Calculated properties

Cu8Si in F-43m, #216 by r²SCAN -> shear modulus of elasticity 59 GPa, elastic modulus 157 GPa
TcCoIn in I4mm, #107 by r²SCAN -> shear modulus of elasticity 76 GPa, elastic modulus 200 GPa